DFT results

Q: What does r2SCAN, for the best-conducting or the mean polarisation give for Sr3FeVReO9 (P-3m1) (remark: above a zero of ε1 at 1.21 eV that is too damped to count)?
A: The lowest plasmon energy for the most conductive or the average polarisation is 1.72 eV.

Q: What does rev-vdW-DF2 give for an isolated sheet of CoMg2Br6 (#162) (number of layers: 2) (remark: doubtful: the run may have ended in a false, metastable or unconverged electronic or spin state)?
A: The cleavage energy is 0.32 J/m2.

Task: estimate the r2SCAN result for Pt3Rh3Mo2 (#187).
Answer: 4d-projected electron count per Mo site in the occupied bands 5.1, centre of gravity of the occupied Mo 4d states with respect to the Fermi energy -3.45 eV, 4d-projected electron count per Rh site in the occupied bands 8.2, centre of gravity of the occupied Rh 4d states with respect to the Fermi energy -3.13 eV, 5d-projected electron count per Pt site in the occupied bands 8.8 and centre of gravity of the occupied Pt 5d states with respect to the Fermi energy -4.38 eV

Q: What does r2SCAN give for Ca2MgC3O9 (001) (#19)?
A: The surface ionization potential (IP) is 6.53 eV.

Q: What does r2SCAN+SOC give for hole-type charge carriers in UB2O6 (uranyl metaborate) (#15) (remark: The holes are so heavy that they may hop rather than move in bands, which the calculation assumes)?
A: The thermopower S with 1e+18 carriers/cm³ at 600 K is 784 μV/K, the thermopower S with 1e+19 carriers/cm³ at 600 K is 586 μV/K, the thermopower S with 1e+20 carriers/cm³ at 600 K is 388 μV/K and the thermopower S with 1e+21 carriers/cm³ at 600 K is 197 μV/K.

Q: What does r2SCAN give for Zn2PtNiZr2Mg2 (#115)?
A: The unscreened Drude plasma frequency ħω_p is 3.13 eV, the energy of the lowest plasmon mode is 13.49 eV, the solar absorptivity of the opaque material is 45 %, the fraction of daylight transmitted by a 10-nm-thick film is 27 %, the hyperbolic window width is 0.00 eV and the average interband contribution to Im(ε) in the 800–2500 nm range is 37.

Q: What does PBEsol+DMFT give for NbRbCsCl4Br2 (#119) (-1.5% axial strain in the [001] direction)?
A: The calculated band gap is 0.00 eV.

Task: estimate the r2SCAN with HSE06's shift result for Ge0.17Sb0.39Te0.44 glass (remark: a learned potential made the glass; this method failed a lab check: Tauc gap, between like materials).
Answer: calculated optical band gap Eg from the Tauc plot 0.315 eV

Task: estimate the a learned potential, on a structure that the potential relaxed and DFT didn't result for TiP3N6 (C2/c).
Answer: volume after relaxation with a machine-learning interatomic potential instead of DFT 10.41 Å³/atom, energy of formation ΔEf from a machine-learned interatomic potential at the geometry optimized with that potential rather than DFT -0.539 eV atom⁻¹ and ΔE_MLIP vs. competing phases (MLIP-relaxed, not DFT-relaxed) 78 meV/atom

Task: estimate the r2SCAN+rVV10 with HSE06 band edges result for Pm-3m LaMg(100) on P-4m2 CdZnTe2(001) [zincblende (100)] (remark: this method failed a lab check: a barrier's change between two metals on one substrate).
Answer: Schottky barrier height for electrons 0.71 eV and Schottky barrier height for holes 0.82 eV

Task: estimate the r2SCAN result for Ga3PdCo2 (#123).
Answer: Weiss constant θ 299 K

Q: What does r2SCAN+rVV10 with HSE06 band edges give for a Te vacancy (V_Te) in SnPbTe2 (#160) (3a site (0, 0, 0.77), most favorable growth conditions for the defect) (remark: further charges may be stable)?
A: The ΔEf(q = +2) with the Fermi energy at the VBM is 1.01 eV and the ΔEf(q = 0) with the Fermi energy at the VBM is 1.65 eV.